First-principles data

Task: estimate the HSEsol result for trigonal Sn2VS5Se [P3m1] (remark: another spin order may be lower).
Answer: magnetic moment per formula unit 1.04 μB